Computed values

We ran r2SCAN on HfZrSiO6 [P3m1] (on the lattice of HfZrTiO6) and found that its calculated energy gap is 2.93 eV.

We ran HSE06 on VOF3 [Cm] and found that its calculated energy gap is 4.95 eV.